DFT results

## CsCl-type ScIr
r²SCAN results
conventional cell volume (Z = 1): 33.20 Å³

## Fe6CoPt2Rh [P4mm]
SevenNet-0 (machine-learned potential) results
conventional cell volume: 127.5 Å³
number of atoms in the cell: 10
volume per atom: 12.75 Å³

## Al3GaN4 [P3m1]
MACE-MPA-0 (machine-learned potential) results
cell volume V (8 atoms): 87.49 Å³
volume per atom: 10.94 Å³

## Mn7SnN2 [P4/mmm]
r²SCAN results
volume of the conventional unit cell: 131.4 Å³
number of formula units Z: 1